First-principles data

| crystal | symmetry | system | functional | result |
|---|---|---|---|---|
| orthorhombic Pd-Pt-In-Al compound Pd7PtIn2Al2 | Pmm2, no. 25 | (001) slab | RPBE | adsorption energy of O by RPBE 1.57 eV; adsorption energy of CO by RPBE -0.87 eV; adsorption energy of O less that of CO by RPBE 2.45 eV |
| tetragonal Pd-Pt-Bi compound Pd4Pt4Bi | I4/mmm, no. 139 | (301) slab | RPBE | adsorption energy of O by RPBE 1.51 eV; adsorption energy of OH by RPBE 0.77 eV; adsorption energy of O less that of OH by RPBE 0.74 eV |